First-principles data

According to GGA-PBEsol, Zr<sub>4</sub>GaSi in #97 (remark: without LO-TO splitting) has a top optical phonon of 315 cm-1.
At the HSE level, Li<sub>2</sub>Dy<sub>2</sub>HfS<sub>6</sub> in #12 (remark: 4f levels left out) shows a computed least direct gap of 3.16 eV, a computed band gap with spin-orbit coupling of 2.65 eV and a computed least direct gap with spin-orbit coupling of 3.14 eV.
At the WC level, SrLiN in #107 shows an energy of formation of -0.28 eV/atom.
At the r²SCAN with spin–orbit coupling level, n-type conduction in double perovskite La<sub>2</sub>MgGeO<sub>6</sub> shows a Seebeck coefficient at 900 K (doping 1e+18 per cm³) of -799 μV/K, a Seebeck coefficient at 900 K (doping 1e+19 per cm³) of -601 μV/K, a Seebeck coefficient at 900 K (doping 1e+20 per cm³) of -403 μV/K and a Seebeck coefficient at 900 K (doping 1e+21 per cm³) of -211 μV/K.
At the r²SCAN+rVV10 level, D03 LaMg<sub>3</sub>(110) grown on rock-salt MgO(100) (remark: this method failed a lab check: work of separation) shows a work of separation of 0.71 J/m².
At the r²SCAN level, Sc<sub>4</sub>BiSe<sub>2</sub> in #63 shows a bulk modulus of 78 GPa.
At the r²SCAN level, a single aluminum impurity atom in Zr<sub>6</sub>RhTe<sub>2</sub> in #189 (remark: it replaces Te) shows a heat of solution at saturation of -0.25 eV and a change of volume of -3.8 Å³ per solute atom.
At the r²SCAN+rVV10 level, Ca6N2Te3 in R-3c (at 600 K) shows a lattice thermal conductivity (a) of 1.2 W/(m K), a lattice thermal conductivity (b) of 1.2 W/(m K) and a lattice thermal conductivity (c) of 1.8 W/(m K).
According to r²SCAN, Y on La's site next to a vacancy of O in hexagonal La2O3 in P-3m1 has a binding energy (positive if they attract) (Y_La(0) + v_O(+2) → Y_La–v_O(+2)) of 0.35 eV, a binding energy (positive if they attract) (Y_La(0) + v_O(+1) → Y_La–v_O(+1)) of 0.16 eV, a binding energy (positive if they attract) (Y_La(0) + v_O(0) → Y_La–v_O(0)) of 0.12 eV and a binding energy (positive if they attract) (Y_La(0) + v_O(-2) → Y_La–v_O(-2)) of -0.15 eV.
At the r²SCAN level, NbW<sub>2</sub>Mo<sub>2</sub>C<sub>5</sub> in #156 shows a density of states within about 0.2 eV of the Fermi level of 0.269 states/eV per atom.
According to r²SCAN, Zr<sub>4</sub>NbSi<sub>4</sub> in #62 has a shear modulus of 92 GPa and a Young's modulus of 230 GPa.
At the r²SCAN with HSE06 band edges level, RhGe on 4H-SiC(0001) (remark: this method failed its lab check) shows an electron barrier of 1.65 eV and a hole barrier of 1.49 eV.
According to r²SCAN+U+rVV10, CsCuMnBr<sub>6</sub> in #1 has an energy above hull of 77 meV/atom and a density of 4.51 g/cm³.
At the r²SCAN level, In<sub>2</sub>Ta<sub>3</sub>S<sub>6</sub> in #189 shows a volume of 21.1 Å³/atom.
According to r²SCAN, Sr<sub>4</sub>Pd<sub>3</sub>In in #25 has a mean Bader charge (Sr) of 1.30 e, a mean Bader charge (Pd) of -1.42 e and a mean Bader charge (In) of -0.93 e.
At the HSE level, Cu<sub>2</sub>ZnO<sub>3</sub> in #59 shows an electronic permittivity of 5.04, a refractive index of 2.24, a birefringence of 0.375, a reflectance below the gap of 0.147 and an electronic polarisability of 8.41 Å³ per formula unit.
According to r²SCAN, LaY<sub>5</sub>Sc<sub>2</sub>O<sub>12</sub> in #1 (P = 9 GPa) has a longest distance from Y to its first shell of neighbours of 2.330 Å and a change in volume of -5.256 %.
At the r²SCAN level, Ba4Ag5Au2 in P2/m shows a colour CIELAB (L*) of 77, a colour CIELAB (a*) of -1, a colour CIELAB (b*) of 6 and a colour CIELAB (C*) of 6.
At the HSE level, WN2 in P6422 shows a computed least direct gap of 1.80 eV.
At the GGA-PBEsol level, SrLuFe<sub>2</sub>O<sub>5</sub> in #123 shows a volume of 11.2 Å³/atom.
At the r²SCAN level, K<sub>3</sub>FeO<sub>2</sub> in #92 shows a field gradient Vzz (Fe) of -13.8 ×10²¹ V/m², a field gradient's asymmetry (Fe) of 0.07, a field gradient Vzz (O) of -0.71 ×10²¹ V/m², a field gradient's asymmetry (O) of 0.88, a quadrupole coupling size (O) of 0.437 MHz and a highest NQR line (O) of 0.118 MHz.
At the GGA-PBEsol level, SrNiGeN in #129 shows a phonon-limited resistivity at 300 K of 40.2 μΩ cm.
At the r²SCAN+rVV10 level, ZnInGaSe4 in I-4 (at 300 K) shows a median free path (heat carriers) of 83 nm, a median speed (heat carriers) of 1.9 km/s and a median lifetime (heat carriers) of 40 ps.
According to HSE, the (Mg<sub>C</sub>–H<sub>i</sub>) defect complex in diamond (carbon) (remark: shallow levels aren't counted) has a highest stable charge of 1 e and a lowest stable charge of -1 e.